Computed values

According to r²SCAN, cubic Co₇Sc₄Sb₄ [P4̄3m, #215] (elements: metals) has a formation energy E_f of the most favorable swap defect between two different elements of 2.34 eV.